{"compound": "CuNiO₂", "space_group": "C2/m", "method": "DFT-r2SCAN", "remark": "doubtful", "shortest Cu–neighbor distance in the first coordination shell [angstrom]": 1.965, "longest center-to-vertex distance in the Cu coordination polyhedron [angstrom]": 1.965}